First-principles data

formula, space group, method, remark, elastic Debye temperature [K]
CdLiTeI, R3m, LDA, -, 132.9
strontium aluminum niobate, I4/m, r²SCAN, doubtful, 667.8